Compound; Symmetry; System; Method; Average volume per atom [Å³/atom]
TcAl2; Fddd; -; r²SCAN; 14.3
La3AlS6; P3m1, no. 156; -; r²SCAN; 24.8
Li3SmDy2Se6; C2/m, no. 12; -; r²SCAN; 23.5
Tb4Ga2O9; P21/c, no. 14; -; r²SCAN; 14.2
antifluorite Mg2Ge; -; -; PBEsol; 21.4
Ta2V0.25Mg0.75O6; P42/mnm; random alloy; r²SCAN+U; 11.4
Pd2ZrAl; P63/mmc, no. 194; -; r²SCAN; 17.1
IrZn2Cu4; R3m, no. 160; -; r²SCAN; 12.7
MgTiRuIr; F-43m, no. 216; -; r²SCAN; 14.5
Ta12C7N; R3, no. 146; -; r²SCAN; 12.7
Mg3Al2S6; R3, no. 146; -; PBEsol; 22.7
MgTaCu4; F-43m, no. 216; -; EAM (force field); 14.5